Within r²SCAN, V₇Si (space group No. 139) is found to have a superconducting gap of 3.7 meV, a gap spread of 24 %, a London penetration depth of 78 nm, a coherence length of 5.6 nm, a Sommerfeld coefficient with phonon enhancement of 63 mJ/(K² mol of formula units) and a states of both spins at Fermi level of 1.47 per eV per atom.